| compound | space group | case | method | remark | result | lab value |
|---|---|---|---|---|---|---|
| magnesiochromite (MgCr2O4) | - | double counting: following, kelvin: 600 | PBEsol+DMFT at 600 K | - | percentage of magnetic-ion-derived states at the poorer edge of the DMFT gap Eg, reported as 0 if Eg is zero or set by a wide band 82 % | - |
| Cr4MnCoC2 | Pmn2_1 | - | PBE | - | net magnetic moment μ 0.00 μB/atom | - |
| TiNiGeSb | P4/nmm | - | r²SCAN+rVV10 | the magnetic order is undecided | max. atomic moment 0.22 Bohr magnetons; volume magnetization μ0M 0.00 T; absolute value of the spin polarization at EF 0.0 %; energetic preference for ferromagnetism over the lowest-lying alternative ordering -2 meV per magnetic atom | - |
| Te2O3F2 | P-1 | - | HSE06 | - | calculated band-gap energy 4.66 eV | - |
| MnSb2O6 | P-31m | double counting: following, kelvin: 600 | PBEsol+DMFT at 600 K | - | percentage of magnetic-ion-derived states at the poorer edge of the DMFT gap Eg, reported as 0 if Eg is zero or set by a wide band 0.0 %; average long-lived magnetic moment of the Mn atoms from DMFT 4.9 Bohr magnetons | - |
| Mn2TiO6 | P1 | transition: Curie | r²SCAN+rVV10 fit to orders | - | Weiss temperature θ from a fit to spin-configuration energies -103 K; magnon bandwidth from energy mapping 35 meV | - |
| Cd5OS4 | I-4m2 | - | r2SCAN | - | E_form -0.85 eV/atom | - |
| KSbB2O6 | Cc | - | PBE | - | ρ 3.56 g cm⁻³; cohesive energy Ec 5.50 eV/atom | - |
| anatase-type SnO2 | I41/amd | - | HSE06 | - | calculated band-gap energy 3.46 eV | SnO2 (P42/mnm): band gap 3.6 eV (0 K) |
| TlScO2 | Pmmn | - | r2SCAN | - | cell volume per atom 16.0 A^3/atom | - |
| ZrFeSi3 | Cmmm | - | PBE | - | calculated band-gap energy 0.00 eV | - |
| L12 ZnPt3 | Pm-3m | - | PBEsol | - | calculated band-gap energy 0.00 eV | - |
| GaBr3Cl6 | R32 | - | rev-vdW-DF2 | - | net magnetic moment μ 0.00 μB/atom | - |
| NaMgSb | Pnma | - | HSE06 | - | calculated minimum vertical gap between the valence and conduction bands 1.93 eV | - |
| Th3Ge2Se2 | Fdd2 | - | r²SCAN+rVV10 | - | E_form -1.39 eV/atom | - |
| antifluorite Li2Se | Fm-3m | uniaxial strain ∥ [001]: +0.8% | HSE06@PBE | - | calculated band-gap energy 3.76 eV | - |